Calculated properties

compound	symmetry	case	functional	result
La₄Bi₂N₂S	C2/m	-	r2SCAN+rVV10	free-carrier plasma energy without interband screening 2.05 eV; smallest principal Drude plasma energy ħω_p 0.58 eV; lowest plasmon energy ħω_pl 12.46 eV; solar absorptance of an opaque sample 69 %; luminous transmittance T_lum for a 10 nm thin film 48 %; hyperbolic bandwidth 0.32 eV
KTlCl4	I41/a	-	HSE06	calculated smallest valence-to-conduction band separation at the same k-point 3.65 eV; bandgap calculated with spin–orbit coupling (SOC) 3.64 eV
NaTl2InCl6	I4/m	-	r2SCAN+rVV10	calculated band-gap energy 3.85 eV
EuPtTiTe₅	Cm	-	r²SCAN	calculated band-gap energy 0.00 eV
BaSr3Cu2	C2/m	-	r2SCAN+rVV10	K0 15 GPa
NiPt	P2/m	-	r²SCAN	average volume per atom 13.2 Å³/atom
HfSn2TiS8	C2/m	+3.6% biaxial strain in the (001) plane	HSE06	largest Ti–ligand distance in the first coordination shell 2.520 angstrom; lattice strain perpendicular to the (001) planes -1.522 %
InGa2As3	Cc	neutral In vacancy, In-rich	r2SCAN+rVV10	E_form 3.59 eV